DFT results

We ran r²SCAN on Au8In2Al3 in Cmmm and found that its E_hull is 71 meV atom⁻¹, its cohesive energy (E_coh) is 3.54 eV atom⁻¹, its DOS(E_F) is 0.30 per eV per atom, its band value of the electronic specific heat coefficient is 9.2 mJ/(mol K²), its theoretical density is 12.43 g/cm³ and its formation enthalpy with spin-orbit coupling is -0.248 eV atom⁻¹. When Y2CoGa2 in C2/m is calculated with r²SCAN, the E_hull is 53 meV atom⁻¹, the cohesive energy (E_coh) is 4.29 eV atom⁻¹, the DOS(E_F) is 0.59 per eV per atom, the band value of the electronic specific heat coefficient is 6.95 mJ/(mol K²) and the theoretical density is 6.05 g/cm³. We ran r²SCAN on CaRh2Ga2 in I4/mmm and found that its E_hull is 0.0 meV atom⁻¹, its cohesive energy (E_coh) is 4.51 eV atom⁻¹, its DOS(E_F) is 0.25 per eV per atom, its band value of the electronic specific heat coefficient is 2.90 mJ/(mol K²) and its theoretical density is 7.06 g/cm³. We ran r²SCAN on Pd2CuZn3Ga3 in P-62m and found that its E_hull is 91 meV atom⁻¹, its cohesive energy (E_coh) is 3.04 eV atom⁻¹, its DOS(E_F) is 0.23 per eV per atom, its band value of the electronic specific heat coefficient is 4.77 mJ/(mol K²) and its theoretical density is 8.72 g/cm³. We ran r²SCAN on Ni2ZrSi in Cmcm and found that its E_hull is 67 meV atom⁻¹, its cohesive energy (E_coh) is 5.65 eV atom⁻¹, its DOS(E_F) is 0.61 per eV per atom, its band value of the electronic specific heat coefficient is 5.80 mJ/(mol K²) and its theoretical density is 7.20 g/cm³. We ran r²SCAN on HfRhGe in P-62m and found that its E_hull is 9 meV atom⁻¹, its cohesive energy (E_coh) is 6.15 eV atom⁻¹, its DOS(E_F) is 0.56 per eV per atom, its band value of the electronic specific heat coefficient is 3.99 mJ/(mol K²), its theoretical density is 12.02 g/cm³ and its formation enthalpy with spin-orbit coupling is -0.925 eV atom⁻¹. When Pd2Zn13 in C2/m is calculated with r²SCAN, the E_hull is 67 meV atom⁻¹, the cohesive energy (E_coh) is 1.98 eV atom⁻¹, the DOS(E_F) is 0.21 per eV per atom, the band value of the electronic specific heat coefficient is 7.3 mJ/(mol K²) and the theoretical density is 8.23 g/cm³. When cubic antiperovskite Ba3SnO is calculated with r2SCAN+rVV10, the E_hull is 0.0 meV atom⁻¹, the cohesive energy (E_coh) is 4.27 eV atom⁻¹, the DOS(E_F) is 0.02 per eV per atom, the band value of the electronic specific heat coefficient is 0.25 mJ/(mol K²), the theoretical density is 5.65 g/cm³ and the formation enthalpy with spin-orbit coupling is -1.676 eV atom⁻¹. When U2OsAl3 in P63/mmc is calculated with r²SCAN, the E_hull is 0.0 meV atom⁻¹, the cohesive energy (E_coh) is 5.37 eV atom⁻¹, the DOS(E_F) is 0.83 per eV per atom, the band value of the electronic specific heat coefficient is 11.76 mJ/(mol K²), the theoretical density is 10.97 g/cm³ and the formation enthalpy with spin-orbit coupling is -0.423 eV atom⁻¹. Experiment gives it a density of 11.65 g/cm³ (MgZn2 type (C14), X-ray density). When Hf6MnAl2 in P-62m is calculated with r²SCAN, the E_hull is 36 meV atom⁻¹, the cohesive energy (E_coh) is 5.63 eV atom⁻¹, the DOS(E_F) is 0.90 per eV per atom, the band value of the electronic specific heat coefficient is 19.17 mJ/(mol K²), the theoretical density is 11.01 g/cm³ and the formation enthalpy with spin-orbit coupling is -0.232 eV atom⁻¹. We ran r²SCAN on Sc20O19 in I4/m and found that its E_hull is 86 meV atom⁻¹, its cohesive energy (E_coh) is 6.50 eV atom⁻¹, its DOS(E_F) is 0.41 per eV per atom, its band value of the electronic specific heat coefficient is 37.8 mJ/(mol K²) and its theoretical density is 4.53 g/cm³. When La6InSi2 in Immm is calculated with r²SCAN, the E_hull is 11 meV atom⁻¹, the cohesive energy (E_coh) is 4.49 eV atom⁻¹, the DOS(E_F) is 0.78 per eV per atom, the band value of the electronic specific heat coefficient is 16.56 mJ/(mol K²) and the theoretical density is 5.88 g/cm³. We ran r²SCAN on Ca2Ag3Au4 in Fmmm and found that its E_hull is 55 meV atom⁻¹, its cohesive energy (E_coh) is 3.39 eV atom⁻¹, its DOS(E_F) is 0.30 per eV per atom, its band value of the electronic specific heat coefficient is 6.30 mJ/(mol K²), its theoretical density is 10.82 g/cm³ and its formation enthalpy with spin-orbit coupling is -0.449 eV atom⁻¹. We ran r²SCAN on BaPt3In4 in R-3m and found that its E_hull is 104 meV atom⁻¹, its cohesive energy (E_coh) is 4.22 eV atom⁻¹, its DOS(E_F) is 0.44 per eV per atom, its band value of the electronic specific heat coefficient is 8.24 mJ/(mol K²), its theoretical density is 9.74 g/cm³ and its formation enthalpy with spin-orbit coupling is -0.599 eV atom⁻¹. When Sc2CoNiAl in Imm2 is calculated with r²SCAN, the E_hull is 32 meV atom⁻¹, the cohesive energy (E_coh) is 4.68 eV atom⁻¹, the DOS(E_F) is 0.68 per eV per atom, the band value of the electronic specific heat coefficient is 8.00 mJ/(mol K²) and the theoretical density is 4.93 g/cm³. When DyFeSi in P4/nmm is calculated with r²SCAN, the E_hull is 49 meV atom⁻¹, the DOS(E_F) is 0.81 per eV per atom, the band value of the electronic specific heat coefficient is 5.73 mJ/(mol K²), the theoretical density is 7.58 g/cm³ and the total mag. moment w/o 4f contribution is 0.00 μB per formula unit.